At the PBE+U level, K$_2$CuV$_2$O$_7$ in P-42$_1$m, No. 113 (remark: other calculations of this phase find no net moment) shows a total spin moment of 1.00 μB/formula unit. At the PBE0 level, CsCl-type SrS shows a net magnetic moment of 0.00 μB per formula unit. At the PBEsol level, ScMg$_3$ in Pm-3m, No. 221 shows a magnetic moment of 0.00 μB per formula unit. According to r2SCAN+rVV10, Ce$_2$AsSe in P4/mmm, No. 123 (remark: the magnetic order is undecided) has a magnetic moment of 0.00 μB per formula unit. According to r2SCAN, Y$_3$GaO$_6$ in Cmc2$_1$, No. 36 has a total spin moment per formula unit of 0.00 μB. At the AM05 level, Pu4LuCo3 in I4/mcm (remark: doubtful; another spin order may be lower) shows a total magnetic moment of 19.60 μB per formula unit. At the r2SCAN+rVV10 level, RaHfS$_3$ in Pnma, No. 62 shows a magnetic moment of 0.00 μB/formula unit. According to r2SCAN, Ti$_4$P$_3$ in I-43d, No. 220 has a magnetic moment per formula unit of 0.00 μB. According to PBE, CuAu II has a magnetic moment of 0.00 μB/formula unit. At the HSE06 level, Pb$_2$HfO$_6$ in Pnnm, No. 58 shows a magnetic moment of 0.00 μB/formula unit. At the r2SCAN level, RhAl3 in P63/mmc shows a magnetic moment of 0.00 μB/formula unit. At the PBE level, Ba$_2$VNiO$_6$ in P4/mmm, No. 123 (remark: another spin order may be lower) shows a total magnetic moment of 1.44 μB/formula unit. At the PBE level, RuOCl$_2$ in Immm, No. 71 shows a net magnetic moment of 0.00 μB/formula unit. According to PBEsol, NbMo$_3$N$_2$ in P4mm, No. 99 has a total magnetic moment of 0.00 μB per formula unit. At the r2SCAN+rVV10 level, sinoite (Si$_2$ON$_2$) shows a magnetic moment of 0.00 μB/formula unit. According to r2SCAN, Ni$_7$Co$_2$O$_9$ in Fm-3m, No. 225 has a total magnetic moment of 0.00 μB/formula unit. According to PBEsol, Sc$_5$FeN$_6$ in P-3m1, No. 164 (remark: doubtful) has a magnetic moment per formula unit of 0.00 μB. At the r2SCAN-L level, Co3AsO8 in R-3m (remark: another spin order may be lower) shows a net magnetisation of 2.00 μB per formula unit. According to r2SCAN, TaRuIrSi in Cmc2$_1$, No. 36 has a magnetic moment per formula unit of 0.00 μB. According to HSE06, Mg$_2$Zn$_3$Se$_5$ in C2, No. 5 has a net moment per formula unit of 0.00 μB. According to r2SCAN+rVV10, Sb$_4$As$_2$Se$_3$ in C2/m, No. 12 has a total spin moment per formula unit of 0.00 μB. According to r2SCAN, HoThCo4 in F-43m (remark: 4f moments left out) has a net magnetic moment of 3.1 μB per formula unit. According to r2SCAN, Gd$_6$Ga$_2$CO in Fm-3m, No. 225 (remark: another spin order may be lower) has a total spin moment of 43.75 μB per formula unit. According to PBEsol, CaGeN$_2$ in Pna2$_1$, No. 33 has a total spin moment per formula unit of 0.00 μB. According to r2SCAN+rVV10, BaCa$_3$Te$_2$Se$_2$ in P4/nmm, No. 129 has a total spin moment per formula unit of 0.00 μB. According to r2SCAN, alpha-AgGaO$_2$ has a magnetic moment of 0.00 μB per formula unit. At the optB86b-vdW level, Ba$_2$PtZn in R3m, No. 160 shows a net magnetisation of 0.00 μB per formula unit. At the r2SCAN level, FeTl$_3$ in P4$_2$/mnm, No. 136 (remark: another spin order may be lower) shows a net magnetic moment of 2.63 μB/formula unit. According to r2SCAN, La$_2$Th$_2$Ir$_6$O$_{19}$ in C2, No. 5 (remark: the magnetic order is undecided) has a net moment of 6.00 μB/formula unit. At the r2SCAN level, VRu3C in Pm-3m shows a total magnetic moment per formula unit of 0.82 μB. At the r2SCANh level, Ag$_{32}$N$_{15}$S$_8$O$_{16}$F in P1, No. 1 shows a magnetic moment of 0.00 μB per formula unit. According to r2SCAN+rVV10, CsTl$_4$Sr$_2$I$_9$ in Cm, No. 8 has a net magnetic moment of 0.00 μB per formula unit.